## hexagonal Zr3CoNi2Ga3 (space group #189)
LDA results
density of states within about 0.2 eV of the Fermi level: 0.695 states/eV per atom

## tetragonal K2CuMnBr6 (space group #87)
r2SCAN+U+rVV10 results
net magnetic moment: 0.40 μB per atom

## Tl3Bi2SbTe6 (space group C2/m)
r2SCAN+rVV10 results
mean Bader charge (Tl): 0.44 e
mean Bader charge (Bi): 0.82 e
mean Bader charge (Sb): 0.66 e
mean Bader charge (Te): -0.60 e

## monoclinic NiRhPd (space group #8)
r2SCAN results
formation energy: 0.04 eV per atom